Simulation summary

## tetragonal Ag3RuO4 (space group P4122, tetragonal), ruthenium-99 Mössbauer spectra
r²SCAN results
Ru isomer shift δ (vs. Ru metal): -0.02 mm/s
Mössbauer quadrupole coupling of ruthenium: 0.14 mm/s
principal EFG component Vzz at the Ru site: 1.84 ×10²¹ V/m²
EFG asymmetry parameter η at the Ru site: 0.58

## C (space group Fd-3m), Ge on C's site next to Si on C's site
r²SCAN results
binding energy Eb (Ge_C^{0} + Si_C^{0} → (Ge_C-Si_C)^{0}, positive means attraction): -2.79 eV

## monoclinic AmI2 (space group P21/c, monoclinic)
OFR2 results
calculated largest Eg near the Fermi energy: 0.514 eV
calculated HOMO-LUMO energy gap ΔEHL: 0.514 eV

## triclinic Tc2O3F2 (space group P-1, triclinic)
r²SCAN results
volume: 12 Å^3/atom

## rhombohedral LiZnTiF7 (space group R3, rhombohedral)
r²SCAN results
calculated Eg: 4.6 eV

## monoclinic HfZrSeS5 (space group Pm, monoclinic)
r²SCAN+rVV10 shifted to the HSE06 gap results
static refractive index n(0): 2.79
high-frequency dielectric constant: 7.80
optical constant n at 589 nm: 3.11
optical anisotropy Δn in the long-wavelength limit: 0.386
Δn at 589 nm: 0.552
direct absorption edge (α = 1 μm⁻¹): 2.18 eV

## tetragonal Sr2CuZn4Ge3 (space group P-4m2, tetragonal)
r²SCAN results
product of resistivity and electron mean free path along the least favourable axis: 42.0 ×10⁻¹⁶ Ω m²

## CsTaI6 (space group C2/c)
r²SCAN+rVV10 results
bulk-to-shear modulus ratio: 1.64
P-wave velocity VP: 2.13 km s⁻¹
S-wave velocity VS: 1.23 km s⁻¹
average sound speed v_avg: 1.37 km s⁻¹
T_Debye: 119 K
minimum lattice thermal conductivity: 0.22 W/m·K